DFT results

crystal  symmetry  theory  result
FeAl6Ge2  P-62m  DFT-PBEsol  ΔHf -0.14 eV per atom
Nb2Ni3S8  Pbam  DFT-r2SCAN  per-atom electron population of the occupied Ni(3d) states 8.6; occupied Ni 3d band center relative to the valence band maximum -2.04 eV; per-atom electron population of the occupied Nb(4d) states 4.0; per-atom electron population of the occupied S(3p) states 4.4; occupied S 3p band center relative to the valence band maximum -3.23 eV